NiRh2Ru3 (No. 2), recoil-free γ-ray resonance absorption by ruthenium-99 by r²SCAN → average Mössbauer isomer shift (IS) referenced to ruthenium metal -0.02 mm/s
Ga2Ru3Ta (No. 123), recoil-free γ-ray resonance absorption by ruthenium-99 by r²SCAN → average Mössbauer isomer shift (IS) referenced to ruthenium metal -0.40 mm/s
La3RuSn (No. 6), recoil-free γ-ray resonance absorption by ruthenium-99 by r²SCAN → average Mössbauer isomer shift (IS) referenced to ruthenium metal -0.04 mm/s
RuTaTe4 (No. 31), recoil-free γ-ray resonance absorption by ruthenium-99 by r2SCAN+rVV10 → average Mössbauer isomer shift (IS) referenced to ruthenium metal -0.51 mm/s
Nb2VRu5 (Pbam), 99Ru Mössbauer spectrum by r²SCAN → average Mössbauer isomer shift (IS) referenced to ruthenium metal -0.02 mm/s
Ru4ScZr5 (No. 123), recoil-free γ-ray resonance absorption by ruthenium-99 by r²SCAN → average Mössbauer isomer shift (IS) referenced to ruthenium metal -0.03 mm/s